First-principles data

Q: What does r²SCAN with HSE06 band edges give for antisite potassium on the magnesium sublattice in perovskite potassium magnesium fluoride (Pm-3m, No. 221) (remark: further charges may be stable)?
A: The emission bandwidth at 300 K for electron capture by a center of charge 0 is 1.08 eV.